Rh4GeSb3 [Pm, no. 6] by the Boltzmann equation for a metal (r²SCAN, scaled by Ziman's formula, with PBEsol's spin-orbit correction) => Ziman resistivity ρ_e-ph at T = 77 K (r²SCAN plus SOC correction, if any) 7.76 uOhm cm